First-principles data

CB electrons in tetragonal CuCd2GaTe4 [I-42m] was studied in HSE06+SOC, where its highest power factor normalised by the relaxation time at room temperature equals 3.5 ×10¹⁰ W/(m K² s), its highest power factor normalised by the relaxation time at 600 K equals 12 ×10¹⁰ W/(m K² s) and its highest power factor normalised by the relaxation time at 900 K equals 24 ×10¹⁰ W/(m K² s).
Within HSE06+SOC, p-type conduction in orthorhombic Ca3ZnO4 [Pmn2_1] is found to have a Seebeck coefficient S at T = 900 K and doping concentration 1e+18 cm⁻³ of 803 uV/K, a Seebeck coefficient S at T = 900 K and doping concentration 1e+19 cm⁻³ of 604 uV/K, a Seebeck coefficient S at T = 900 K and doping concentration 1e+20 cm⁻³ of 405 uV/K and a Seebeck coefficient S at T = 900 K and doping concentration 1e+21 cm⁻³ of 202 uV/K.
Within DFT (r2SCAN), orthorhombic TiVB [Cmcm] is found to have a modulus of the vanadium nuclear quadrupole coupling e²Qq/h of 1.19 MHz, a highest-frequency V NQR line of 0.232 MHz and a Vzz at the B nucleus of 0.03 ×10²¹ V/m².
Within DFT (r2SCAN), Ti3MnCu2Al3 [P-62m] is found to have a net magnetic moment μ of 0.00 Bohr magnetons per atom.
Within r2SCAN+U+rVV10, monoclinic CsFe2PuCl8 [C2] is found to have an E(VB) − E(VB−1) in the spin channel of the valence-band maximum of 0.11 eV and an energy offset to the valence-band maximum of the other spin channel of 1.38 eV.
Within an optimally tuned hybrid (PBE-based), orthorhombic InTeI [Pmn2_1] is found to have a tuned short-range Hartree–Fock exchange fraction of 43.3 % and a Wannier function spread (tuning orbital) of 2.46 Å².
tetragonal SrAgO2 [P4/mmm] was studied in PET-OMAD-S (machine-learned potential), where its lowest optical phonon frequency at Γ (imaginary shown as negative) equals 83.65 1/cm.
Within DFT (r2SCAN), SrCuAl [P4/nmm] (remark: metallic, and in good metals electrons carry most of the heat) is found to have a K/μ of 1.28, a speed of sound (longitudinal) of 3.18 km s⁻¹, a shear wave velocity of 1.96 km s⁻¹, a Debye sound velocity vD of 2.17 km s⁻¹, a TD of 222 K and a κph,min of 0.47 W m-1 K-1.